{"compound": "rutile GeO2", "system": "Ir at the Ge position (Ir_{Ge}), 1 in 16", "method": "HSE06", "computed E_gap (HOMO-LUMO) [eV]": 1.887, "total magnetic moment per cell [Bohr magnetons]": 1, "max. atomic spin moment m_s [Bohr magnetons]": 0.574}
{"compound": "Mg2Zn3SSe4", "space_group": "Imm2, No. 44", "system": "Cu at the Mg position (Cu_{Mg}) (next to 4 Se), 1 in 10", "method": "DD-RSH-CAM", "computed E_gap (HOMO-LUMO) [eV]": 3.399, "total magnetic moment per cell [Bohr magnetons]": 1, "max. atomic spin moment m_s [Bohr magnetons]": 0.856}
{"compound": "In3Al3NP5", "space_group": "P3m1, No. 156", "system": "Ga at the Al position (Ga_{Al}) (site 1 of 3), 1 in 9", "method": "r²SCAN", "computed E_gap (HOMO-LUMO) [eV]": 0.000}
{"compound": "beta-BaV2P4O14", "method": "r2SCANh", "computed E_gap (HOMO-LUMO) [eV]": 2.327, "max. atomic spin moment m_s [Bohr magnetons]": 1.637}
{"compound": "Hg2B23P10As10Sb5", "space_group": "P1, No. 1", "system": "middle pair", "method": "GGA-PBEsol", "remark": "doubtful: the cell isn't fully relaxed", "computed E_gap (HOMO-LUMO) [eV]": 0.000}
{"compound": "Be3ZnS3Se", "space_group": "R3m", "system": "Sb substituting for Se, 1 in 4", "method": "GGA-PBEsol", "remark": "doubtful: the moment doesn't fit the electron count, so bands are partly filled on this k-mesh", "computed E_gap (HOMO-LUMO) [eV]": 0.000}
{"compound": "In2Ga5Sb7", "space_group": "P1, No. 1", "system": "S at the Sb position (S_{Sb}) (site 5 of 7), 1 in 14", "method": "AM05", "computed E_gap (HOMO-LUMO) [eV]": 0.000}
{"compound": "CaH2ZnSiO5", "space_group": "Cc, No. 9", "system": "N at the O position (N_{O}) (site 5 of 5), 1 in 20", "method": "evGW@r2SCAN", "computed E_gap (HOMO-LUMO) [eV]": 4.428}
{"compound": "Bi2Sb4Se3Te6", "space_group": "P1, No. 1", "system": "S at the Se position (S_{Se}) (next to 1 Bi and 5 Sb), 1 in 6", "method": "LDA", "computed E_gap (HOMO-LUMO) [eV]": 0.161}
{"compound": "In5NAs4", "space_group": "I-4, No. 82", "system": "neutral interstitial As (As_{i}), 30-atom cell", "method": "HSE06", "computed E_gap (HOMO-LUMO) [eV]": 0.000}
{"compound": "HfS3", "space_group": "P21/m", "system": "In substituting for S (site 1 of 3), 8.33% In", "method": "HSE06", "computed E_gap (HOMO-LUMO) [eV]": 0.000}
{"compound": "MgCdHg3Te5", "space_group": "Cm", "system": "P substituting for Te (next to 3 Cd and 1 Hg), 1 in 15", "method": "mBEEF", "computed E_gap (HOMO-LUMO) [eV]": 0.000}
{"compound": "SrAu4Sn", "space_group": "F-43m, No. 216", "system": "K at the Sr position (K_{Sr}), 1 in 4", "method": "HSE06", "computed E_gap (HOMO-LUMO) [eV]": 0.000}
{"compound": "In5GaAs3Sb3", "space_group": "Cm", "system": "neutral Ga interstitial, 36-atom cell", "method": "HSE06", "computed E_gap (HOMO-LUMO) [eV]": 0.000}
{"compound": "LaGaSbBi", "space_group": "P21, No. 4", "method": "HSE06", "computed E_gap (HOMO-LUMO) [eV]": 0.000}